Computed values

cubic OsSeS(201) surface (space group P2₁3) by r2SCAN -> surface energy σ 1.59 J m-2
monoclinic Cd₃₁SnSe₂₄S₈(010) surface (space group Cm) by r2SCAN -> surface energy σ 0.31 J m-2